La3Au4Sn2 in C2/m by r2SCAN meta-GGA => bulk elastic modulus 78 GPa
TiPt2Cu2 in C2/m by r2SCAN meta-GGA => Ti 3d PDOS per atom integrated over occupied states 2.9, Ti 3d-band center vs. EF (occupied states) -2.58 eV, Pt 5d PDOS per atom integrated over occupied states 9.0, Pt 5d-band center vs. EF (occupied states) -3.67 eV, Cu 3d PDOS per atom integrated over occupied states 9.7, Cu 3d-band center vs. EF (occupied states) -2.82 eV
(010)-oriented AlPt3Fe2 surface in Cmmm, 17.5 Å film by HISS => workfunction 4.69 eV
ScBi2CaO6 in R3 by r2SCAN shifted to the HSE06 gap => ordinary index no at 589 nm (E ⊥ c) 2.52, refractive index along the c axis at 589 nm 2.22
amorphous Si0.7Al0.3O1.13N0.48/4H-SiC by r2SCAN meta-GGA (remark: a learned potential made the glass) => insulator density 2.46 g/cc, insulator ε∞ 2.62
InAg3La2Ca3F18 in P3 by PBE0 => net spin moment 0.00 Bohr magnetons per atom
ZnCoMn2O4 in I-42m by r2SCAN+U => atomic volume 12.5 A^3/atom
CuLi3H4 in Pmn21 by r2SCAN shifted to the HSE06 gap => n (E ∥ a, λ = 589 nm) 2.10, refractive index along the b axis at 589 nm 2.13, refractive index along the c axis at 589 nm 2.16